AlGaN2 (R-3m, no. 166) | PBEsol | unit cell volume (hexagonal axes): 106.4 Å³ | number of formula units Z: 3
polar corundum FeGaO3 | r2SCAN (remark: not the ground state) | unit cell volume (hexagonal axes, Z = 6): 299.2 Å³
zircon-type scandium phosphate (I4_1/amd, no. 141) | SevenNet-l3i5+D3(BJ) (machine-learned potential) | unit cell volume: 253.5 Å³ | number of atoms in the cell: 24
CuIrTi6 (Pm-3, no. 200) | PBEsol | unit cell volume: 120.6 Å³ | number of atoms in the cell: 8 | volume per atom: 15.08 Å³
IrFe3 (R-3m, no. 166) | PBEsol | unit cell volume (hexagonal axes, 12 atoms): 147.6 Å³
SnAl3KP4 (P3m1, no. 156) | r2SCAN+rVV10 | unit cell volume (Z = 1): 207.3 Å³ | volume per atom: 23.03 Å³
Al5CuPt (Cm, no. 8) | r2SCAN | unit cell volume (Z = 2): 212.1 Å³
Ga3P2N (Cc, no. 9) | PET-MAD-S 1.6 (machine-learned potential) | unit cell volume: 403.0 Å³ | number of formula units Z: 4